Simulation summary

Compound  Symmetry  Method  Result
HfTi2V3N6  C2/m  PBEsol  unit cell volume (24 atoms) 222.1 Å³
SeTe7Ti4  P3m1, No. 156  rev-vdW-DF2  unit cell volume 319.8 Å³; number of formula units Z 1
alpha-quartz SiO2  P3221  Tersoff (force field)  unit cell volume (9 atoms) 123.6 Å³; volume per atom 13.74 Å³
caesium hydroxide  Cmc2_1, No. 36  r2SCAN  unit cell volume (12 atoms) 222.5 Å³
Ge4SSe2Te  Pm, No. 6  rev-vdW-DF2  unit cell volume 192.8 Å³; number of formula units Z 1; volume per atom 24.09 Å³
CuAu-ordered GaAs0.5Sb0.5  P-4m2, No. 115  LDA  unit cell volume (4 atoms) 99.67 Å³; volume per atom 24.92 Å³
Au2NiAl  P4mm  r2SCAN  unit cell volume 58.84 Å³; number of atoms in the cell 4; volume per atom 14.71 Å³
CaCO3  Pnma  r2SCAN  unit cell volume (Z = 4) 249.8 Å³; volume per atom 12.49 Å³
BiKNa2  Pmmn, No. 59  PBEsol  unit cell volume (Z = 2) 275.5 Å³
Ru2VZn  Immm, No. 71  HSE06  unit cell volume 104.9 Å³; number of atoms in the cell 8; volume per atom 13.12 Å³
In3Al2N3As2  R3m  HISS  unit cell volume (hexagonal axes, 30 atoms) 526.9 Å³
AsLa2N  P4/mmm, No. 123  r2SCAN  unit cell volume 98.73 Å³; number of formula units Z 1; volume per atom 24.68 Å³
ordered Mg0.5Zn0.5S  P3m1, No. 156  HSE06  unit cell volume (4 atoms) 85.35 Å³
GaInMg2Sr  Fmm2, No. 42  PET-MAD-S 1.6 (machine-learned potential)  unit cell volume 521.0 Å³; number of formula units Z 4
NiC4Bi2  P21/m  r²SCAN+rVV10  unit cell volume 230.4 Å³; number of atoms in the cell 14
Pd4GeSi3  Pm  PBE  unit cell volume (8 atoms) 123.5 Å³
Ca3Co4Ga2  C2/m, No. 12  PET-OMat-S (machine-learned potential)  unit cell volume 340.8 Å³; number of formula units Z 2
Al8Cu3Ir  C2, No. 5  PBEsol  unit cell volume (24 atoms) 354.6 Å³
CaPbS2  Fd-3m, No. 227  r²SCAN+rVV10  unit cell volume (Z = 16) 1581 Å³
CaSrZn2Sn2  P-3m1  r2SCAN  unit cell volume 159.6 Å³; number of atoms in the cell 6; volume per atom 26.60 Å³
Ge3SiSn2  Cm, No. 8  r2SCAN  unit cell volume (Z = 4) 625.2 Å³
Ba2GaVO6  Fm-3m  PET-OMAD-S (machine-learned potential)  unit cell volume 486.2 Å³; number of atoms in the cell 40; volume per atom 12.16 Å³
rock-salt scandium monoantimonide  -  revPBE  unit cell volume (Z = 4) 207.7 Å³; volume per atom 25.96 Å³
LiMnO5Pa  C2/c, No. 15  r²SCAN+U  unit cell volume 338.6 Å³; number of atoms in the cell 32